{"formula": "Sr3CaRhO6", "sg": "R-3c", "xc": "r²SCAN", "per-axis rms displacement of Sr atoms from equilibrium at 298 K [Å]": 0.076, "per-axis rms displacement of Ca atoms from equilibrium at 298 K [Å]": 0.073, "per-axis rms displacement of Rh atoms from equilibrium at 298 K [Å]": 0.057, "per-axis rms displacement of O atoms from equilibrium at 298 K [Å]": 0.082}
{"formula": "YbCoGe2", "sg": "Cmcm", "xc": "r²SCAN", "per-axis rms displacement of Yb atoms from equilibrium at 298 K [Å]": 0.092, "per-axis rms displacement of Co atoms from equilibrium at 298 K [Å]": 0.094, "per-axis rms displacement of Ge atoms from equilibrium at 298 K [Å]": 0.096}
{"formula": "Y3VO5(OH)3", "sg": "P21/m", "xc": "r²SCAN+U", "per-axis rms displacement of Y atoms from equilibrium at 298 K [Å]": 0.067, "per-axis rms displacement of V atoms from equilibrium at 298 K [Å]": 0.062, "per-axis rms displacement of O atoms from equilibrium at 298 K [Å]": 0.087, "per-axis rms displacement of H atoms from equilibrium at 298 K [Å]": 0.166}
{"formula": "BiVO(PO4)", "sg": "P-1", "xc": "r²SCAN+U", "per-axis rms displacement of Bi atoms from equilibrium at 298 K [Å]": 0.080, "per-axis rms displacement of V atoms from equilibrium at 298 K [Å]": 0.074, "per-axis rms displacement of P atoms from equilibrium at 298 K [Å]": 0.071, "per-axis rms displacement of O atoms from equilibrium at 298 K [Å]": 0.091}
{"formula": "B2 YMg", "xc": "r²SCAN", "per-axis rms displacement of Y atoms from equilibrium at 298 K [Å]": 0.108, "per-axis rms displacement of Mg atoms from equilibrium at 298 K [Å]": 0.117}
{"formula": "Y3ONTe2", "sg": "Pnma", "xc": "r²SCAN", "per-axis rms displacement of Y atoms from equilibrium at 298 K [Å]": 0.084, "per-axis rms displacement of O atoms from equilibrium at 298 K [Å]": 0.085, "per-axis rms displacement of N atoms from equilibrium at 298 K [Å]": 0.085, "per-axis rms displacement of Te atoms from equilibrium at 298 K [Å]": 0.096}
{"formula": "IrO2", "sg": "P42/mnm", "xc": "r²SCAN", "per-axis rms displacement of Ir atoms from equilibrium at 298 K [Å]": 0.042, "per-axis rms displacement of O atoms from equilibrium at 298 K [Å]": 0.063}
{"formula": "MgTe", "sg": "R-3m", "xc": "r²SCAN+rVV10", "per-axis rms displacement of Mg atoms from equilibrium at 298 K [Å]": 0.144, "per-axis rms displacement of Te atoms from equilibrium at 298 K [Å]": 0.136}